formula & space group & case & observed & method & work function [eV] \\
\hline
SnAu (110) & Pm-3m & t$_{film}$ = 12.3 Å & - & DFT-LDA & 4.60 \\
Mn$_4$FeGe$_3$ (10-12) & P-31m & - & - & r2SCAN meta-GGA & 4.39 \\
Sc$_6$Ni$_2$Pd (110) & Immm & nonmagnetic calculation & - & r2SCAN meta-GGA & 3.39 \\
NdAg₂Ge₂ (neodymium silver germanide) & I4/mmm, No. 139 & (114) slab & - & r2SCAN meta-GGA & 3.88 \\
ZrMoN$_2$ (101) & Pnma & - & - & r2SCAN meta-GGA & 3.51 \\
Pd2Ga2Al & P-3m1 & (11-20) surface, 8.4 Å film & - & rev-vdW-DF2 & 4.71 \\
Cu$_7$Si (110) & Fm-3m & terminated by 2 Cu (out of Cu$_3$Si) over 4 Cu & - & r2SCAN meta-GGA & 4.68 \\
YRu$_3$B$_2$ (11-20) & P6/mmm & terminated by half a plane of Ru over YRuB$_2$ & - & r2SCAN meta-GGA & 3.94 \\
Ni4FeS4 & I-42m & (001) surface, ending in 0.5 Ni (out of 2 Ni) over 2 S & - & r2SCAN meta-GGA & 4.61 \\
CoGaGe & - & thin film exposing the (110) face, slab thickness of about 10 Å, indexed in the ordered cell, Co atoms nearest the surface replaced with Mn & - & AM05 & 4.12 \\
W2GeSi3 & P21/m & (100) surface, 9.1 Å film & - & DFT (PBEsol) & 4.57 \\
Ti2NbP & Cmcm & (001) surface, ending in half a plane of Ti over Ti & - & r2SCAN meta-GGA & 3.47 \\
Ca$_2$AlF$_8$ & - & thin film exposing the (100) face, slab thickness of about 13 Å, indexed in the ordered cell, Ca atoms nearest the surface replaced with Ba & - & HISS & 7.88 \\
LaRhC (001) & P4$_2$/mmc & - & - & r2SCAN meta-GGA & 1.53 \\
Cu$_2$GeS$_3$ (010) & Imm2 & terminated by CuS over GeS & - & r2SCAN meta-GGA & 4.77 \\
Heusler Ru$_2$FeSn (100) & - & terminated by FeSn over 2 Ru & - & r2SCAN meta-GGA & 3.87 \\
Mg$_6$Ga$_2$N (111) & Fm-3m & terminated by Mg$_3$Ga over N & - & r2SCAN meta-GGA & 3.96 \\
rhombohedral Sb (0001) & R-3m & - & Sb (rhombohedral, R-3m): work function 4.55 eV & r2SCAN meta-GGA & 4.25 \\
Nb$_4$V$_2$C$_3$ (10-10) & P31m & t$_{film}$ = 9.1 Å & - & DFT (PBEsol) & 3.47 \\
Sc$_2$Pt$_3$Si$_5$ (021) & Ibam & - & - & r2SCAN meta-GGA & 4.56 \\
CaBe2Ge2-type YIr$_2$Si$_2$ (101) & - & terminated by IrSi over IrSi and IrSi & - & r2SCAN meta-GGA & 5.06 \\
CaNiAl4Ge2 & R-3m & (0001) surface, no spin & - & r2SCAN meta-GGA & 2.23 \\
La$_3$Ir$_2$B$_2$N$_3$ (112) & I4/mmm & - & - & DFT (PBEsol) & 2.99 \\
B2 HoCd (100) & - & terminated by Cd over Ho & - & r2SCAN meta-GGA & 4.03 \\
CoAu$_3$Cu$_2$Sn$_6$ (100) & C2/m & t$_{film}$ = 6.5 Å & - & r2SCAN meta-GGA & 4.66 \\
Ba$_3$SrPt$_3$ (0001) & R-3 & t$_{film}$ = 12.0 Å & - & DFT-LDA & 2.31 \\
V$_3$WRu$_2$ & - & thin film exposing the (010) face, ~13 Å thick ({110} of the parent cubic lattice), outermost Ru replaced by Co & - & r2SCAN meta-GGA & 4.69 \\
Fe$_5$Al$_4$ (301) & I4/mmm & - & - & r2SCAN meta-GGA & 4.62 \\
BiSc$_5$Se$_4$ (011) & Immm & - & - & r2SCAN meta-GGA & 3.33 \\
La3Sn & Pm-3m & (110) surface, ending in 2 La over LaSn & - & r2SCAN meta-GGA & 2.75 \\
Sc6GeS5 & C2/m & (131) surface, ending in Sc6GeS5 over Sc6GeS5 & - & r2SCAN meta-GGA & 2.98 \\
Ca3ReN3 & Cmcm & (010) surface & - & r2SCAN meta-GGA & 1.73 \\